- U3Co3Sb4 (I-43d): DFT (r2SCAN) volume of the unit cell (40 atoms) 825.6 Å³